## CaSnBi2 intermetallic in I-42d, #122
HSE06 with spin-orbit coupling results
band gap by HSE06 with spin-orbit coupling: 0.08 eV
inversion energy by HSE06 (negative if inverted): -0.23 eV
topological band gap by HSE06: 0.08 eV

## B9 Mg1 N1 in R-3m, #166
r2SCAN results
bulk modulus: 216 GPa